Computed values

* Li2InScSe3S (space group P1): DFT-PBEsol min. optical phonon freq. at Γ (imag. as negative) 62.01 cm^-1, one-third of the trace of the high-frequency dielectric tensor 5.511, long-wavelength index of refraction (isotropic average) 2.348
* Co$_9$ZnGa$_2$ (space group No. 123), (001)-plane biaxial strain: -4.5%: CHGNet 0.3.0 (machine-learned potential) cell volume per atom 11.1 Å³/atom
* SnPtO4 (space group I41md): MACE-MPA-0 (machine-learned potential) shear modulus (VRH average) 69.98 GPa, isotropic Young's modulus in the Voigt–Reuss–Hill (VRH) scheme 185.3 GPa, C11 317.9 GPa, C12 31.27 GPa, C13 134.7 GPa, C33 391.3 GPa
* ordered Ba$_{0.5}$Sr$_{0.5}$Ge$_2$As$_2$ (space group No. 10): r2SCAN+rVV10 cell volume per atom 24.5 Å³/atom